With Boltzmann equation in r2SCAN, we obtain for triclinic CuVF6 [P-1] (remark: without scattering by spins) a highest-to-lowest directional ratio of lattice thermal conductivity κl at 300 K obtained by solving the BTE with r2SCAN force constants of 2.99, a r2SCAN BTE phonon thermal conductivity κph in the direction of poorest heat conduction at 300 K of 2.05 W/mK and an average lattice thermal conductivity at 300 K (r2SCAN) of 4.09 W/mK. With Boltzmann equation in r2SCAN+rVV10, we obtain for Mg2ZnTe3 [Cc] a highest-to-lowest directional ratio of lattice thermal conductivity κl at 300 K obtained by solving the BTE with r2SCAN force constants of 1.14, a lowest directional κL at 300 K (r2SCAN+vdW) of 9.39 W/mK, a mean ratio of phonon line width to phonon frequency at 300 K (DFT-BTE, r2SCAN) of 0.94 % and a r2SCAN BTE lattice thermal conductivity at 300 K, averaged over x, y and z of 9.97 W/mK.